Simulation summary

LaCuOSe in P4/nmm, no. 129 by B3LYP -> unit cell volume (8 atoms) 154.2 Å³, volume per atom 19.28 Å³